DFT results

Formula & Symmetry & Theory & Result \\
\hline
trigonal GaAl$_{2}$As$_{3}$ & P3m1, #156 & GFN1-xTB (tight binding) & volume of the unit cell 134.6 Å³; number of formula units Z 1; volume per atom 22.43 Å³ \\
orthorhombic HfTi$_{2}$Ga$_{4}$ & Immm, #71 & r2SCAN & volume of the unit cell 229.4 Å³; number of atoms in the cell 14 \\